Simulation summary

Within BLYP, CdGdCsSe3 (No. 63) is found to have a ΔH_f of -1.43 eV atom⁻¹. Within DFT (r2SCAN), the (11-20) surface of Ag5Al (P-3m1) (8.7 Å film) is found to have a surface energy σ of 1.07 J/m². Phosphorus interstitial migration in zinc-blende cadmium(II) telluride (No. 216) (-1 charge state) was studied in DFT (r2SCAN) (remark: In r2SCAN, at the highest saddle, a mostly filled level lies 0.28 eV above the host's conduction edge, so with that method's gap the defect may not hold this charge there), where its E_m (3D) equals 0.59 eV. dimolybdenum trioxide (Mo2O3) (No. 167) (+0.5% uniaxial strain along [11-20]) was studied in PET-MAD-S 1.6 (machine-learned potential), where its average volume per atom equals 10.4 Å³/atom. Within DFT (r2SCAN), Nb2BiCsO7 (No. 26) is found to have a max. EO coefficient r_ij of 16.4 pm/V, a largest product of the cubed refractive index and the Pockels coefficient of 166 pm/V and a maximum electro-optic figure of merit n³r/ε (ε along the field) of 6.52 pm/V. C3H5N5O6 (No. 2) was studied in r2SCAN+rVV10, where its average Bader volume of C equals 6.8 Å3, its average Bader volume of H equals 2.7 Å3, its average Bader volume of O equals 15.0 Å3 and its average Bader volume of N equals 10.9 Å3. Within DFT (r2SCAN), BaIrPdIn2 (P4/nmm) is found to have a bandgap calculated with spin–orbit coupling (SOC) of 0.00 eV. GaCdAgSe3 (No. 9) was studied in DFT (r2SCAN), where its average volume per atom equals 26.2 Å³/atom.